r2SCAN with HSE06's shift run on non-crystalline Ti₀.₆₂Hf₀.₃₈O₂ (remark: a learned potential made the glass) finished: calculated optical band gap Eg from the Tauc plot = 4.106 eV, optical constant n at 633 nm = 2.290
HSE06 + spin-orbit coupling run on skutterudite IrSb₃, hole transport finished: (S²σ/τ)_max at room temperature = 1.1 ×10¹⁰ W/(m K² s), (S²σ/τ)_max at T = 600 K = 3.2 ×10¹⁰ W/(m K² s), (S²σ/τ)_max at T = 900 K = 7.2 ×10¹⁰ W/(m K² s)
r2SCAN run on KZnBe₃F₉ in P6̄c2 finished: u_rms,∥c(F, 298 K) = 0.147 Å, square root of the mean-square displacement (MSD) of F along an axis normal to c at 298 K = 0.128 Å
r2SCAN run on Y₆NiRh₅ in Cmmm finished: atomic volume = 19.8 Å³/atom
r2SCAN run on Ta₇Co₆ mu phase finished: net magnetization = 0.08 μB/atom
r2SCAN run on Sr₃Pd₂P₃ in Cmcm finished: first-neighbor distance r(P–P) = 2.24 Å, minimum Pd–P interatomic distance = 2.45 Å, minimum Sr–P interatomic distance = 3.06 Å
vdW-DF2 run on Al2SnSe in I-42d, +3% biaxial strain in the (110) plane finished: total energy per atom referenced to zero strain = 11.73 meV atom⁻¹, average in-plane stress (tensile positive) = 2.085 GPa
r2SCAN+rVV10 run on CeYTe₆ in Amm2 finished: g(EF) = 0.32 per eV per atom
r2SCAN+U run on Y₂CoTiO₆ in P2₁/c finished: vibrational contribution to the free energy at 50 K = 63 meV atom⁻¹, vibrational contribution to the free energy at 100 K = 62 meV atom⁻¹, vibrational contribution to the free energy at 200 K = 53 meV atom⁻¹, vibrational contribution to the free energy at 298 K = 37 meV atom⁻¹, vibrational contribution to the free energy at 600 K = -49 meV atom⁻¹, vibrational contribution to the free energy at 1000 K = -219 meV atom⁻¹
r2SCAN+rVV10 run on Zr₃TiO₈(105) slab in I4̄2m finished: surface energy per unit area = 1.69 J m⁻²
r2SCAN run on V₆WO₁₂(112̄0) slab in R3̄, 8.9 Å thick film finished: maximum local spin moment = 1.713 μB
r2SCAN + spin-orbit coupling run on Ca₅ZnO₆ in C2/m, electron carriers finished: thermoelectric power (TEP) at 900 K with doping of 1e+18 per cubic centimetre = -536 uV/K, thermoelectric power (TEP) at 900 K with doping of 1e+19 per cubic centimetre = -340 uV/K, thermoelectric power (TEP) at 900 K with doping of 1e+20 per cubic centimetre = -165 uV/K